Computed values

At the DFT (PBEsol) level, Rb₂TiBrCl₅ in I4mm shows a unit cell volume of 501.0 Å³, a number of atoms in the cell of 18 and a volume per atom of 27.83 Å³.